Computed values

| formula | space group | functional | result |
|---|---|---|---|
| orthorhombic NaB15 | Imma | HSEsol | unit cell volume 496.0 Å³; number of formula units Z 4 |
| trigonal Eu2In6Cd | P-3m1 | r2SCAN | cell volume V (Z = 1) 241.3 Å³; volume per atom 26.81 Å³ |
| trigonal Ru2TaNbN4 | P3m1 | r2SCAN | unit cell volume 100.2 Å³; number of formula units Z 1; volume per atom 12.52 Å³ |
| Ta8Hg | I4/mmm | r2SCAN | unit cell volume 329.4 Å³; number of atoms in the cell 18 |
| monoclinic MgZnTe2 | Cm | PBEsol | cell volume V 244.8 Å³; number of formula units Z 2; volume per atom 30.60 Å³ |
| tetragonal PbCuTiO4 | I4mm | rev-vdW-DF2 | volume of the unit cell 173.4 Å³; number of atoms in the cell 14 |
| hexagonal CaNi2Al | P63/mmc | r2SCAN | cell volume V (Z = 2) 144.0 Å³ |
| monoclinic Pt8NiAg | P2/m | PBEsol | unit-cell volume 147.7 Å³; number of atoms in the cell 10 |
| tetragonal SrRhNiBiSb | P4/nmm | PBEsol | unit cell volume 216.9 Å³; number of formula units Z 2; volume per atom 21.69 Å³ |
| monoclinic PdGeSb | P21/c | r2SCAN | unit cell volume 245.8 Å³; number of formula units Z 4; volume per atom 20.48 Å³ |
| Ti2C | R-3m | PBEsol | unit cell volume (hexagonal axes) 115.6 Å³; number of atoms in the cell 9; volume per atom 12.84 Å³ |
| CaCuP | P63/mmc | PET-MAD-S 1.6 (machine-learned potential) | volume of the unit cell 109.7 Å³; number of formula units Z 2 |